{"compound": "MgHf(BO3)2", "space_group": "R-3", "method": "r²SCAN+U, scaled to measurement", "r²SCAN+U emission energy E_em of Mn²⁺ [eV]": 1.94}
{"compound": "SrCdB2O5", "space_group": "P21/c", "method": "r²SCAN+U, scaled to measurement", "r²SCAN+U emission energy E_em of Mn²⁺ [eV]": 1.89}